Simulation summary

Q: What does r²SCAN give for intermetallic Ti₂CoAl₃ [No. 194]?
A: The CIELAB lightness L* is 79, the CIELAB a* is -1, the CIE 1976 b* coordinate is 2 and the chroma in the CIE L*a*b* colour space is 2.

Q: What does r²SCAN give for Mg6Ir7Al16 [Fm-3m]?
A: The CIELAB lightness L* is 77, the CIELAB a* is -3, the CIE 1976 b* coordinate is 9 and the chroma in the CIE L*a*b* colour space is 9.

Task: estimate the r²SCAN result for intermetallic NiCu₄Zn₃ [No. 12].
Answer: CIELAB lightness L* 87, CIELAB a* -1, CIE 1976 b* coordinate 5 and chroma in the CIE L*a*b* colour space 6

Q: What does r²SCAN give for VMo2Cr [P4/mmm]?
A: The CIELAB lightness L* is 83, the CIELAB a* is -1, the CIE 1976 b* coordinate is 4 and the chroma in the CIE L*a*b* colour space is 4.

Task: estimate the r²SCAN result for magnesium zirconium carbide (MgZr₂C) [No. 166].
Answer: CIELAB lightness L* 78, CIELAB a* -4, CIE 1976 b* coordinate 10 and chroma in the CIE L*a*b* colour space 11

Q: What does r²SCAN give for YMgPd2 [Fm-3m]?
A: The CIELAB lightness L* is 77, the CIELAB a* is -4, the CIE 1976 b* coordinate is 21 and the chroma in the CIE L*a*b* colour space is 21.

Task: estimate the r²SCAN result for Y3RhPt2In2Ge [Amm2].
Answer: CIELAB lightness L* 74, CIELAB a* 0.00, CIE 1976 b* coordinate -1 and chroma in the CIE L*a*b* colour space 1

Q: What does r²SCAN give for Ba6In2O [Fm-3m]?
A: The CIELAB lightness L* is 72, the CIELAB a* is -4, the CIE 1976 b* coordinate is 16 and the chroma in the CIE L*a*b* colour space is 16.

Task: estimate the r²SCAN result for intermetallic Ca₂Pd₅Zn₂In [No. 127].
Answer: CIELAB lightness L* 78, CIELAB a* 8, CIE 1976 b* coordinate -1 and chroma in the CIE L*a*b* colour space 8

Q: What does r²SCAN give for In₂PtNiMg₂Li₂ [No. 115]?
A: The CIELAB lightness L* is 80, the CIELAB a* is -5, the CIE 1976 b* coordinate is 21 and the chroma in the CIE L*a*b* colour space is 22.

Task: estimate the r²SCAN result for copper telluride (Cu₃Te₂) [No. 11].
Answer: CIELAB lightness L* 62, CIELAB a* -3, CIE 1976 b* coordinate -8 and chroma in the CIE L*a*b* colour space 9

Task: estimate the r²SCAN result for AlB2-type Ga₂Dy.
Answer: CIELAB lightness L* 74, CIELAB a* 1, CIE 1976 b* coordinate 2 and chroma in the CIE L*a*b* colour space 2

Task: estimate the r²SCAN result for nickel iridium indium boride (NiIr₂InB) [No. 123].
Answer: CIELAB lightness L* 76, CIELAB a* -3, CIE 1976 b* coordinate 5 and chroma in the CIE L*a*b* colour space 6

Q: What does r²SCAN give for YMg3Rh8 [R3m]?
A: The CIELAB lightness L* is 87, the CIELAB a* is 0.00, the CIE 1976 b* coordinate is 4 and the chroma in the CIE L*a*b* colour space is 4.

Q: What does r²SCAN give for intermetallic CaY₃Rh₄ [No. 123]?
A: The CIELAB lightness L* is 74, the CIELAB a* is 4, the CIE 1976 b* coordinate is 16 and the chroma in the CIE L*a*b* colour space is 16.

Q: What does r²SCAN give for intermetallic Sr₂Ga₃Al [No. 69]?
A: The CIELAB lightness L* is 69, the CIELAB a* is 17, the CIE 1976 b* coordinate is 3 and the chroma in the CIE L*a*b* colour space is 17.

Task: estimate the r²SCAN result for intermetallic BaPd₆Ga₁₂ [No. 166].
Answer: CIELAB lightness L* 83, CIELAB a* 1, CIE 1976 b* coordinate -3 and chroma in the CIE L*a*b* colour space 3

Task: estimate the r²SCAN result for intermetallic CaCu₆Al₅ [No. 70].
Answer: CIELAB lightness L* 83, CIELAB a* -2, CIE 1976 b* coordinate 2 and chroma in the CIE L*a*b* colour space 2

Q: What does r²SCAN give for FeNi2InN [P4/mmm]?
A: The CIELAB lightness L* is 70, the CIELAB a* is -1, the CIE 1976 b* coordinate is 0.00 and the chroma in the CIE L*a*b* colour space is 1.

Q: What does r2SCAN+rVV10 give for Sn₃SbTe₂ [No. 71]?
A: The CIELAB lightness L* is 89, the CIELAB a* is 1, the CIE 1976 b* coordinate is -2 and the chroma in the CIE L*a*b* colour space is 3.

Task: estimate the r²SCAN result for intermetallic Fe₅Zn₂Al [No. 139].
Answer: CIELAB lightness L* 82, CIELAB a* 0.00, CIE 1976 b* coordinate 5 and chroma in the CIE L*a*b* colour space 5

Q: What does r²SCAN give for calcium nickel rhodium germanide (Ca₂Ni₃RhGe₄) [No. 115]?
A: The CIELAB lightness L* is 79, the CIELAB a* is 3, the CIE 1976 b* coordinate is 9 and the chroma in the CIE L*a*b* colour space is 10.

Q: What does r²SCAN give for La2Cu3Zn5 [Ibam]?
A: The CIELAB lightness L* is 82, the CIELAB a* is 3, the CIE 1976 b* coordinate is 3 and the chroma in the CIE L*a*b* colour space is 4.

Task: estimate the r²SCAN result for LiAuSn [P63/mmc].
Answer: CIELAB lightness L* 85, CIELAB a* 0.00, CIE 1976 b* coordinate 0.00 and chroma in the CIE L*a*b* colour space 0.00